Computed values

Calculations on Zn$_4$Ba$_3$Si$_4$ (Immm, #71) with DFT (r2SCAN) yield an occupation n_5p per Ba atom of 6.0, a centroid of the occupied Ba 5p PDOS (E$_F$ = 0) of -13.53 eV, an occupation n_3d per Zn atom of 10, a centroid of the occupied Zn 3d PDOS (E$_F$ = 0) of -7.53 eV, an occupation n_3p per Si atom of 4.0 and a centroid of the occupied Si 3p PDOS (E$_F$ = 0) of -2.29 eV.

With DFT (r2SCAN), we obtain for WLi$_2$O$_4$-I (at 300 K) a κ$_L$ along a of 3.0 W/mK, a κ$_{ph}$ ∥ b of 3.0 W/mK and a κ$_L$ along c of 4.1 W/mK.

With r2SCAN+rVV10, we obtain for a neutral Co vacancy (site 1 of 2) in RuCo3Si8 (Fmmm) (24-atom cell) a density of electronic states g(E) within roughly 0.4 eV on either side of the Fermi level of 0.368 states/eV per atom.

With DFT (r2SCAN), we obtain for SnGaPt$_2$Sr (P2$_1$/m, #11) a main component V$_{zz}$ of the EFG tensor at Sr of -2.87 ×10²¹ V/m², an EFG asymmetry parameter η at the Sr site of 0.57, an absolute value of the nuclear quadrupole coupling constant of strontium of 21.1 MHz, a highest pure quadrupole resonance frequency of strontium of 3.43 MHz, a main component V$_{zz}$ of the EFG tensor at Ga of 3.42 ×10²¹ V/m² and an EFG asymmetry parameter η at the Ga site of 0.01.

Calculations on Vac$_\text{O}$ in VBiO$_4$ (Pbcn, #60) (site 8d at 0.15 0.31 0.04) with r2SCAN with HSE06 band edges (remark: further charges may be stable) yield a free-to-bound emission linewidth at 300 K (hole capture in charge state +1) of 0.68 eV.

With r2SCAN+U+rVV10, we obtain for Ni(OH)Cl (R3m) an E$_{hull}$ of 42 meV per atom and a calculated density of 3.81 g/cm3. Experimentally, Ni(OH)Cl (C19 type, hexagonal 6-layer cell, R-3m) has a density of 3.55 g/cm³ (X-ray density).

With DFT (r2SCAN), we obtain for Sr8Au3Si12 (Cmm2) a bulk modulus B$_0$ of 62 GPa.

Calculations on Na$_4$Ru(NO$_2$)$_6$·H$_2$O (C2/c, #15) with DFT (r2SCAN) yield an absolute value of the nuclear quadrupole coupling constant of hydrogen of 0.255 MHz and a highest pure quadrupole resonance frequency of hydrogen of 0.198 MHz.